formula & symmetry & functional & result \\
\hline
CaLaSi2 & Amm2 & DFT-PBEsol & volume of the unit cell (8 atoms) 190.7 Å³ \\
Ti$_3$Te$_2$ & I4/mmm & DFT-r2SCAN & volume of the unit cell 228.8 Å³; number of formula units Z 2 \\
CdAg$_2$GeTe$_4$ & I-4 & r2SCAN+rVV10 & volume of the unit cell (Z = 2) 506.7 Å³ \\
Zn$_2$Hg$_2$S$_3$Te & P3m1 & DFT (LDA) & volume of the unit cell (8 atoms) 186.6 Å³; volume per atom 23.33 Å³ \\
CoCdMgAs$_2$O$_8$ & P1 & DFT-PBEsol & volume of the unit cell (Z = 1) 165.1 Å³ \\
NiPtGeSi & Pmn2$_1$ & PET-OMat-S (machine-learned potential) & volume of the unit cell (Z = 2) 116.9 Å³ \\
monoclinic WO$_3$ & P2$_1$/c & DFT-PBEsol & volume of the unit cell 439.9 Å³; number of atoms in the cell 32 \\
PtCa$_3$Sr & Cmmm & DFT-r2SCAN & volume of the unit cell 706.6 Å³; number of formula units Z 4 \\
AlGaBa & P-6m2 & DFT-PBEsol & volume of the unit cell 86.49 Å³; number of atoms in the cell 3 \\
BiSc$_2$NaO$_6$ & R3 & TM & volume of the unit cell (hexagonal axes) 386.3 Å³; number of atoms in the cell 30 \\
ScSr$_2$O$_3$Cl & P-42$_1$m & r2SCAN+rVV10 & volume of the unit cell 464.5 Å³; number of atoms in the cell 28; volume per atom 16.59 Å³ \\
SnSi3 & Pmmn & DFT-PBEsol & volume of the unit cell (8 atoms) 185.9 Å³; volume per atom 23.24 Å³ \\
NiAs-type SnIr & - & DFT (LDA) & volume of the unit cell (4 atoms) 76.12 Å³ \\
Ga$_4$HgAs$_4$Se & Imm2 & r2SCAN+rVV10 & volume of the unit cell (20 atoms) 471.8 Å³ \\
HgNaPS$_4$ & I-4 & BEEF-vdW & volume of the unit cell (14 atoms) 392.4 Å³ \\
AgNiCaSi$_2$ & I-4m2 & DFT (LDA) & volume of the unit cell 162.6 Å³; number of formula units Z 2; volume per atom 16.26 Å³ \\
AlGaN$_2$ & P3m1 & DFT-PBE & volume of the unit cell 44.80 Å³; number of atoms in the cell 4 \\
W$_5$Ta$_3$ & Pmm2 & AM05 & volume of the unit cell (Z = 1) 132.4 Å³; volume per atom 16.55 Å³ \\
V4W2MnFe & Pmm2 & SevenNet-0 (machine-learned potential) & volume of the unit cell (Z = 1) 106.0 Å³; volume per atom 13.25 Å³ \\
Co$_4$Fe$_3$Hf & Im-3m & DFT-r2SCAN & volume of the unit cell 199.8 Å³; number of atoms in the cell 16 \\
ThMn2Pt3Sb3 & Imm2 & DFT-r2SCAN & volume of the unit cell 406.4 Å³; number of atoms in the cell 18 \\
hexagonal LaBr$_3$ & P6$_3$/m & SevenNet-0 (machine-learned potential) & volume of the unit cell (8 atoms) 258.3 Å³; volume per atom 32.29 Å³ \\
NbInF$_6$ & R-3 & DFT-r2SCAN & volume of the unit cell (hexagonal axes) 453.6 Å³; number of atoms in the cell 24 \\
Ta5Ge3 & I4/mcm & DFT-r2SCAN & volume of the unit cell 527.0 Å³; number of formula units Z 4 \\
ScCuBaTe$_3$ & Cmcm & DFT-r2SCAN & volume of the unit cell 710.4 Å³; number of atoms in the cell 24 \\
SrSi6 & Cmcm & PET-MAD-S 1.6 (machine-learned potential) & volume of the unit cell (Z = 4) 536.3 Å³; volume per atom 19.15 Å³ \\
AsOCl & P4/nmm & SCAN+rVV10 & volume of the unit cell (Z = 2) 93.89 Å³ \\
AuBa$_6$As$_2$P & P2$_1$/c & r2SCAN+rVV10 & volume of the unit cell 797.4 Å³; number of atoms in the cell 20; volume per atom 39.87 Å³ \\
C6H6N2O4S & Cc & HSE06+D3 & volume of the unit cell 770.1 Å³; number of atoms in the cell 76 \\
AlTaTi$_2$ & P4/mmm & PET-OMat-S (machine-learned potential) & volume of the unit cell 68.33 Å³; number of atoms in the cell 4; volume per atom 17.08 Å³ \\
NiSi & Pmmn & SCAN & volume of the unit cell (4 atoms) 44.79 Å³ \\
B2 TiAu & Pm-3m & TPSS & volume of the unit cell 34.38 Å³; number of atoms in the cell 2 \\